DFT results

Compound, Symmetry, Method, Result
MnSiCO, Cm, MACE-MPA-0 (machine-learned potential), cell volume V 95.22 Å³; number of formula units Z 2
HfZr2S5Te, P1, PET-OMat-S+D3(BJ) (machine-learned potential), cell volume V (Z = 1) 209.9 Å³
Al₁₂Mo₂WTi, P1̄, PET-OMat-S (machine-learned potential), cell volume V (Z = 1) 244.5 Å³
NiPd, Pmmn, EAM (force field), cell volume V (4 atoms) 52.58 Å³
GeSiB₃₈As₃₈, P1, HSE, cell volume V 1072 Å³; number of formula units Z 1; volume per atom 13.75 Å³
RbLiCdS2, C2/m, HSE, cell volume V 522.9 Å³; number of formula units Z 4
V2TiWS8, Pmm2, r²SCAN+D3(BJ), cell volume V 214.8 Å³; number of atoms in the cell 12
MgSc2HfN4, P2/m, GGA-PBEsol, cell volume V (Z = 1) 88.61 Å³; volume per atom 11.08 Å³
InLaTeSe, Pm, GGA-PBEsol, cell volume V 334.5 Å³; number of formula units Z 3
Ge₆SnSSe₆, R3m, r²SCAN+rVV10, cell volume V (hexagonal axes) 972.8 Å³; number of atoms in the cell 42
Ga2AlAs2Sb, Imm2, r²SCAN, cell volume V (12 atoms) 297.5 Å³; volume per atom 24.79 Å³
UO₂F₂, R3̄m, r²SCAN+D4, "cell volume V (hexagonal axes, 15 atoms) 237.2 Å³"